DFT results

ZnRhSr in P4/nmm was studied in r2SCAN, where its E above hull equals 11 meV atom⁻¹, its cohesion energy equals 3.31 eV/atom, its Fermi-level density of states equals 0.37 per eV per atom, its band value of the electronic specific heat coefficient equals 2.61 mJ/(mol K²) and its density equals 6.00 g/cm^3.
the (10$\bar{1}$0) Al$_5$NiSc$_3$ surface in P$\bar{6}$2m (5.8 Å slab) was studied in PBEsol+DMFT, where its Sommerfeld constant equals 26.505 mJ/(mol K²).
Within r2SCAN, ZnPt$_2$Co in I4/mmm is found to have an E above hull of 27 meV atom⁻¹, a cohesion energy of 4.75 eV/atom, a Fermi-level density of states of 0.39 per eV per atom, a band value of the electronic specific heat coefficient of 3.68 mJ/(mol K²), a density of 15.42 g/cm^3 and a formation energy per atom including spin-orbit coupling of -0.333 eV/atom.
the (11$\bar{2}$0) Ga$_2$NbZr$_3$C$_2$ surface in P3m1 (4.9 Å slab) was studied in PBEsol+DMFT, where its Sommerfeld constant equals 11.360 mJ/(mol K²).
Within r2SCAN, ZnMg$_6$CaO$_8$ in P4/mmm is found to have a phonon entropy at 50 K of 5 J/(mol K), a phonon entropy at 100 K of 38 J/(mol K), a phonon entropy at 200 K of 154 J/(mol K), a phonon entropy at 298 K of 264 J/(mol K), a phonon entropy at 600 K of 507 J/(mol K) and a phonon entropy at 1000 K of 702 J/(mol K).
Within r2SCAN, Co$_4$LaGe$_4$ in I4/m is found to have an E above hull of 83 meV atom⁻¹, a cohesion energy of 4.52 eV/atom, a Fermi-level density of states of 0.55 per eV per atom, a band value of the electronic specific heat coefficient of 11.70 mJ/(mol K²) and a density of 7.87 g/cm^3.
Within r2SCAN, In$_2$La$_5$Ge in Pbam is found to have an E above hull of 44 meV atom⁻¹, a cohesion energy of 4.15 eV/atom, a Fermi-level density of states of 0.80 per eV per atom, a band value of the electronic specific heat coefficient of 15.12 mJ/(mol K²) and a density of 6.50 g/cm^3.
Within r2SCAN, orthorhombic osmium diboride (OsB2) in Pmmn is found to have a phonon entropy at 50 K of 2.7 J/(mol K), a phonon entropy at 100 K of 11.1 J/(mol K), a phonon entropy at 200 K of 28.5 J/(mol K), a phonon entropy at 298 K of 45.0 J/(mol K), a phonon entropy at 600 K of 85.8 J/(mol K) and a phonon entropy at 1000 K of 120.9 J/(mol K).
Within PBEsol+DMFT, the (001) Pd$_4$Te surface in P$\bar{4}$2$_1$c (11.5 Å slab) is found to have a Sommerfeld constant of 7.040 mJ/(mol K²).
Within r2SCAN, Sr2Rh3Si in R-3m is found to have an E above hull of 50 meV atom⁻¹, a cohesion energy of 4.65 eV/atom, a Fermi-level density of states of 0.46 per eV per atom, a band value of the electronic specific heat coefficient of 6.48 mJ/(mol K²) and a density of 7.66 g/cm^3.
Sn$_4$Ir$_2$La in Pnma was studied in r2SCAN, where its E above hull equals 0.0 meV atom⁻¹, its cohesion energy equals 5.06 eV/atom, its Fermi-level density of states equals 0.25 per eV per atom, its band value of the electronic specific heat coefficient equals 4.20 mJ/(mol K²), its density equals 10.88 g/cm^3 and its formation energy per atom including spin-orbit coupling equals -0.592 eV/atom.
AlHf$_2$N MAX phase was studied in r2SCAN, where its C$_V$ at 50 K equals 19.2 J/(mol K), its C$_V$ at 100 K equals 47.6 J/(mol K), its C$_V$ at 200 K equals 74.0 J/(mol K), its C$_V$ at 298 K equals 85.2 J/(mol K), its C$_V$ at 600 K equals 95.6 J/(mol K) and its C$_V$ at 1000 K equals 98.0 J/(mol K).
Within PBEsol+DMFT, Ga$_2$ZnV in I$\bar{4}$m2 is found to have a Sommerfeld constant of 6.320 mJ/(mol K²).
Fe$_3$Li$_2$Na$_4$P$_4$O$_{16}$ in I$\bar{4}$2d was studied in a learned potential, harmonic, on a structure that the potential relaxed and DFT didn't, where its upper edge divided by lower edge of the lowest-frequency gap in the phonon spectrum computed with a machine-learning force field (1 without a gap) equals 1.03, its vibrational zero-point energy calculated with a machine learning force field equals 81.2 meV atom⁻¹ and its vibrational entropy at 298 K from a machine-learning potential equals 560 J/(mol K).
a-Fe$_{0.69}$B$_{0.31}$ was studied in r2SCAN (remark: a learned potential made the glass), where its phonon entropy at 300 K equals 2.67 k_B per atom and its zero point energy E$_{ZP}$ equals 56.4 meV atom⁻¹.
Within r2SCAN, scandium oxide fluoride (ScOF) in P2$_1$/c is found to have a phonon entropy at 50 K of 2.4 J/(mol K), a phonon entropy at 100 K of 12.0 J/(mol K), a phonon entropy at 200 K of 36.6 J/(mol K), a phonon entropy at 298 K of 58.2 J/(mol K), a phonon entropy at 600 K of 104.1 J/(mol K) and a phonon entropy at 1000 K of 140.7 J/(mol K).